Task: estimate the LDA result for wurtzite MgSe in P63mc.
Answer: unit-cell volume 101.2 Å³ and number of formula units Z 2

Q: What does r2SCAN+U give for RbTiF4 in P4/mmm, No. 123?
A: The unit cell volume is 102.9 Å³ and the number of atoms in the cell is 6.

Task: estimate the r2SCAN result for monoclinic Sn$_2$Cu$_2$Mg in No. 12.
Answer: cell volume 201.1 Å³, number of atoms in the cell 10 and volume per atom 20.11 Å³

Q: What does r2SCAN give for monoclinic Ga$_2$InBAs$_4$ in No. 8?
A: The unit cell volume is 346.5 Å³ and the number of atoms in the cell is 16.

Q: What does r2SCAN+rVV10 give for Cs3Ca2H4F3 in I4/mmm?
A: The volume of the unit cell (Z = 2) is 483.6 Å³.

Task: estimate the PBEsol result for AuAl in Pnma.
Answer: unit cell volume (8 atoms) 136.2 Å³

Q: What does rVV10 give for cubic Cu$_3$V in No. 221?
A: The cell volume V (4 atoms) is 52.40 Å³ and the volume per atom is 13.10 Å³.

Task: estimate the r2SCAN result for monoclinic WAcO$_4$Br in No. 12.
Answer: unit cell volume 605.6 Å³, number of formula units Z 4 and volume per atom 21.63 Å³

Task: estimate the r2SCAN+rVV10 result for orthorhombic Sn$_2$InPd in No. 64.
Answer: unit cell volume 710.1 Å³ and number of formula units Z 8

Q: What does r2SCAN+U+rVV10 give for monoclinic CrCaCs$_2$Br$_6$ in No. 12?
A: The unit cell volume is 681.6 Å³, the number of formula units Z is 2 and the volume per atom is 34.08 Å³.

Q: What does vdW-DF3-opt1 give for tetragonal PbFBr in No. 129?
A: The unit-cell volume is 131.0 Å³ and the number of atoms in the cell is 6.

Task: estimate the GFN1-xTB (tight binding) result for orthorhombic germanium in No. 63.
Answer: volume of the unit cell (24 atoms) 623.6 Å³ and volume per atom 25.98 Å³

Task: estimate the revPBE result for tetragonal GeBi$_2$Se$_2$Te$_2$ in No. 119.
Answer: unit cell volume 461.7 Å³ and number of atoms in the cell 14

Q: What does r2SCAN+U give for tetragonal UPdNiO$_6$ in No. 102?
A: The unit-cell volume (18 atoms) is 211.7 Å³.

Task: estimate the PET-OMat-S (machine-learned potential) result for tetragonal USeAs in No. 129.
Answer: unit cell volume (Z = 2) 132.3 Å³

Task: estimate the r2SCAN result for hexagonal BiBeNa in No. 194.
Answer: cell volume V 147.8 Å³, number of atoms in the cell 6 and volume per atom 24.64 Å³

Task: estimate the MACE-MPA-0 (machine-learned potential) result for monoclinic Sn$_3$AlLu$_2$O$_6$ in No. 12.
Answer: unit-cell volume (Z = 2) 363.3 Å³

Q: What does MACE-MPA-0 (machine-learned potential) give for La3ScO6 in P3m1?
A: The cell volume is 152.8 Å³, the number of formula units Z is 1 and the volume per atom is 15.28 Å³.

Q: What does PBEsol give for monoclinic Cd$_2$BaP$_2$ in No. 12?
A: The cell volume is 246.8 Å³, the number of formula units Z is 2 and the volume per atom is 24.68 Å³.

Task: estimate the PBEsol result for hexagonal Fe$_5$Sc in No. 191.
Answer: unit cell volume (6 atoms) 76.80 Å³

Q: What does PBEsol give for BaCu2O4 in Pnma?
A: The conventional cell volume (Z = 4) is 431.2 Å³.

Q: What does r2SCAN give for In2SeS2 in I41/amd?
A: The volume of the conventional unit cell is 1973 Å³, the number of atoms in the cell is 80 and the volume per atom is 24.66 Å³.

Q: What does PET-OMat-S (machine-learned potential) give for monoclinic CrNaP$_2$S$_7$ in No. 5?
A: The unit cell volume is 561.2 Å³, the number of atoms in the cell is 22 and the volume per atom is 25.51 Å³.

Task: estimate the r2SCAN+rVV10 result for Ti5Al3N3 in P3m1.
Answer: unit cell volume 139.5 Å³ and number of formula units Z 1

Q: What does r2SCAN give for V2AuC in R-3m?
A: The unit cell volume (hexagonal axes) is 148.9 Å³, the number of atoms in the cell is 12 and the volume per atom is 12.41 Å³.

Q: What does PBE give for rutile hafnium(IV) oxide?
A: The unit cell volume (6 atoms) is 77.32 Å³.

Q: What does PET-MAD-S 1.6 (machine-learned potential) give for trigonal lithium aluminum disulfide in No. 156?
A: The unit-cell volume (Z = 1) is 79.16 Å³.

Task: estimate the r2SCAN+rVV10 result for BaPdIn3 in Cmcm.
Answer: cell volume 532.8 Å³, number of formula units Z 4 and volume per atom 26.64 Å³

Q: What does rigid-ion Morse (force field) give for Mg2SiGeO6 in C2/m?
A: The conventional cell volume is 181.0 Å³ and the number of formula units Z is 2.

Q: What does PBEsol give for monoclinic Pd$_8$TeSe in No. 5?
A: The unit-cell volume is 311.9 Å³ and the number of formula units Z is 2.

Task: estimate the PBE result for orthorhombic Sn$_8$CuAg in No. 21.
Answer: cell volume V (Z = 2) 511.7 Å³

Q: What does r2SCAN+rVV10 give for trigonal CdPbCaF$_6$ in No. 164?
A: The unit cell volume (18 atoms) is 258.8 Å³.